Simulation summary

| Compound | Symmetry | Theory | Remark | Result |
|---|---|---|---|---|
| ScPtGa2 | Cmcm | r2SCAN | - | stiffness coefficient c11 220 GPa; stiffness coefficient c12 86.6 GPa; stiffness coefficient c13 123 GPa; stiffness coefficient c22 234 GPa; stiffness coefficient c23 79.6 GPa; stiffness coefficient c33 159 GPa |
| K3PO4 | Pnma | r2SCAN | - | stiffness coefficient c44 25.0 GPa; stiffness coefficient c55 21.9 GPa; stiffness coefficient c66 26.9 GPa |
| NiO₂ | No. 186 | r2SCAN+U+rVV10 | - | stiffness coefficient c11 396 GPa; stiffness coefficient c12 96.8 GPa; stiffness coefficient c13 24.1 GPa; stiffness coefficient c33 48.7 GPa; stiffness coefficient c44 13.6 GPa |
| KAgF5 | C2/m | r2SCAN | - | stiffness coefficient c44 19.7 GPa; stiffness coefficient c55 13.4 GPa; stiffness coefficient c66 8.8 GPa; stiffness coefficient c15 9.8 GPa; stiffness coefficient c25 -2.0 GPa; stiffness coefficient c35 -2.5 GPa |
| Yb₂Pd₂In | No. 127 | r2SCAN | - | stiffness coefficient c11 113 GPa; stiffness coefficient c12 62.1 GPa; stiffness coefficient c13 62.9 GPa; stiffness coefficient c33 93.0 GPa; stiffness coefficient c44 42.3 GPa; stiffness coefficient c66 33.8 GPa |
| Sr₄InP | No. 15 | r2SCAN | - | stiffness coefficient c44 10.5 GPa; stiffness coefficient c55 16.8 GPa; stiffness coefficient c66 8.7 GPa; stiffness coefficient c15 9.9 GPa; stiffness coefficient c25 1.0 GPa; stiffness coefficient c35 0.1 GPa |
| BaCoTeO₆ | No. 5 | r2SCAN+U | - | stiffness coefficient c11 217 GPa; stiffness coefficient c12 91.9 GPa; stiffness coefficient c13 57.5 GPa; stiffness coefficient c22 211 GPa; stiffness coefficient c23 56.3 GPa; stiffness coefficient c33 133 GPa |
| La₂AlSn | No. 38 | r2SCAN | - | stiffness coefficient c44 27.4 GPa; stiffness coefficient c55 25.1 GPa; stiffness coefficient c66 59.2 GPa |
| CaSc₃In₄ | No. 166 | r2SCAN | - | stiffness coefficient c11 117 GPa; stiffness coefficient c12 42.3 GPa; stiffness coefficient c13 24.0 GPa; stiffness coefficient c33 132 GPa; stiffness coefficient c44 20.4 GPa; stiffness coefficient c14 -22.3 GPa |
| Y₃VO₆ | No. 148 | r2SCAN+U | - | stiffness coefficient c11 232 GPa; stiffness coefficient c12 147 GPa; stiffness coefficient c13 124 GPa; stiffness coefficient c33 193 GPa; stiffness coefficient c44 42.8 GPa; stiffness coefficient c14 -19.2 GPa |
| Cs₂Pb₃Br₈ | No. 12 | r2SCAN+rVV10 | elastically unstable | stiffness coefficient c11 16.4 GPa; stiffness coefficient c12 7.6 GPa; stiffness coefficient c13 12.4 GPa; stiffness coefficient c22 14.7 GPa; stiffness coefficient c23 12.8 GPa; stiffness coefficient c33 24.8 GPa |
| AgZn4Ga3 | C2/m | r2SCAN | - | stiffness coefficient c11 149 GPa; stiffness coefficient c12 47.0 GPa; stiffness coefficient c13 64.1 GPa; stiffness coefficient c22 115 GPa; stiffness coefficient c23 50.1 GPa; stiffness coefficient c33 114 GPa |
| Pt₇Ga₂Sn | No. 139 | r2SCAN | - | stiffness coefficient c11 267 GPa; stiffness coefficient c12 171 GPa; stiffness coefficient c13 170 GPa; stiffness coefficient c33 259 GPa; stiffness coefficient c44 60.7 GPa; stiffness coefficient c66 83.6 GPa |
| RhPdZnIn | No. 47 | r2SCAN | - | stiffness coefficient c11 202 GPa; stiffness coefficient c12 149 GPa; stiffness coefficient c13 141 GPa; stiffness coefficient c22 248 GPa; stiffness coefficient c23 101 GPa; stiffness coefficient c33 241 GPa |
| Rh₃IrSn₄ | No. 6 | r2SCAN | - | stiffness coefficient c11 262 GPa; stiffness coefficient c12 128 GPa; stiffness coefficient c13 116 GPa; stiffness coefficient c22 173 GPa; stiffness coefficient c23 106 GPa; stiffness coefficient c33 135 GPa |
| Lu₆Si₄O₁₇ | No. 13 | r2SCAN | - | stiffness coefficient c11 230 GPa; stiffness coefficient c12 94.6 GPa; stiffness coefficient c13 114 GPa; stiffness coefficient c22 265 GPa; stiffness coefficient c23 62.6 GPa; stiffness coefficient c33 175 GPa |
| Ba₂Cu₃F₁₂ | No. 2 | r2SCAN | - | stiffness coefficient c44 35.9 GPa; stiffness coefficient c55 35.6 GPa; stiffness coefficient c66 31.1 GPa; stiffness coefficient c14 -4.5 GPa; stiffness coefficient c15 5.0 GPa; stiffness coefficient c16 8.3 GPa |
| Ba₆Nb₂O₁₁ | No. 1 | r2SCAN | - | stiffness coefficient c24 -2.4 GPa; stiffness coefficient c25 -0.2 GPa; stiffness coefficient c26 5.5 GPa; stiffness coefficient c34 1.2 GPa; stiffness coefficient c35 3.3 GPa; stiffness coefficient c36 3.0 GPa |
| C14H14CuN4O6 | P-1 | r2SCAN+rVV10 | - | stiffness coefficient c45 -1.6 GPa; stiffness coefficient c46 -3.1 GPa; stiffness coefficient c56 -2.4 GPa |
| Y₄ZnS₃ | No. 139 | r2SCAN | - | stiffness coefficient c11 198 GPa; stiffness coefficient c12 29.8 GPa; stiffness coefficient c13 24.8 GPa; stiffness coefficient c33 199 GPa; stiffness coefficient c44 38.0 GPa; stiffness coefficient c66 36.2 GPa |
| Ga₄Sb₃As | No. 121 | r2SCAN+rVV10 and r2SCAN | - | stiffness coefficient c11 95.1 GPa; stiffness coefficient c12 42.4 GPa; stiffness coefficient c13 42.5 GPa; stiffness coefficient c33 94.9 GPa; stiffness coefficient c44 47.4 GPa; stiffness coefficient c66 47.5 GPa |
| La₅Au₂C₂ | No. 55 | r2SCAN | - | stiffness coefficient c44 23.6 GPa; stiffness coefficient c55 22.2 GPa; stiffness coefficient c66 14.9 GPa |
| SrNi4Cu8 | I4/mmm | r2SCAN | - | stiffness coefficient c11 233 GPa; stiffness coefficient c12 45.8 GPa; stiffness coefficient c13 91.6 GPa; stiffness coefficient c33 242 GPa; stiffness coefficient c44 43.0 GPa; stiffness coefficient c66 32.1 GPa |
| Ca₃Zn₇Ga₄ | No. 12 | r2SCAN | - | stiffness coefficient c44 51.4 GPa; stiffness coefficient c55 32.7 GPa; stiffness coefficient c66 45.7 GPa; stiffness coefficient c15 1.7 GPa; stiffness coefficient c25 -11.5 GPa; stiffness coefficient c35 10.9 GPa |
| KU₂(PO₄)₃ | No. 167 | r2SCAN+U | - | stiffness coefficient c11 118 GPa; stiffness coefficient c12 66.0 GPa; stiffness coefficient c13 59.1 GPa; stiffness coefficient c33 100 GPa; stiffness coefficient c44 34.5 GPa; stiffness coefficient c14 -5.7 GPa |
| CaPt₂ZnGa | No. 119 | r2SCAN | - | stiffness coefficient c11 121 GPa; stiffness coefficient c12 82.0 GPa; stiffness coefficient c13 109 GPa; stiffness coefficient c33 175 GPa; stiffness coefficient c44 26.5 GPa; stiffness coefficient c66 26.4 GPa |
| FeSb₂F₁₂ | No. 2 | r2SCAN+U+rVV10 | - | stiffness coefficient c44 14.9 GPa; stiffness coefficient c55 21.5 GPa; stiffness coefficient c66 12.7 GPa; stiffness coefficient c14 -2.1 GPa; stiffness coefficient c15 -1.5 GPa; stiffness coefficient c16 2.2 GPa |
| Rb3VO3S | P21/m | r2SCAN | - | stiffness coefficient c44 16.5 GPa; stiffness coefficient c55 14.9 GPa; stiffness coefficient c66 12.8 GPa; stiffness coefficient c15 3.3 GPa; stiffness coefficient c25 0.9 GPa; stiffness coefficient c35 -1.0 GPa |
| Ba4SrSn3O12 | Im-3m | r2SCAN | - | stiffness coefficient c11 229 GPa; stiffness coefficient c12 59.1 GPa; stiffness coefficient c44 41.5 GPa |
| Fe2Pd6Al | Fmmm | r2SCAN | - | stiffness coefficient c44 85.7 GPa; stiffness coefficient c55 39.8 GPa; stiffness coefficient c66 86.2 GPa |
| Ti6Fe5Ru | Immm | r2SCAN | - | stiffness coefficient c11 355 GPa; stiffness coefficient c12 102 GPa; stiffness coefficient c13 171 GPa; stiffness coefficient c22 426 GPa; stiffness coefficient c23 102 GPa; stiffness coefficient c33 355 GPa |
| YBiSe₃ | No. 11 | r2SCAN+rVV10 | - | stiffness coefficient c44 17.0 GPa; stiffness coefficient c55 16.7 GPa; stiffness coefficient c66 17.8 GPa; stiffness coefficient c15 3.7 GPa; stiffness coefficient c25 3.3 GPa; stiffness coefficient c35 12.7 GPa |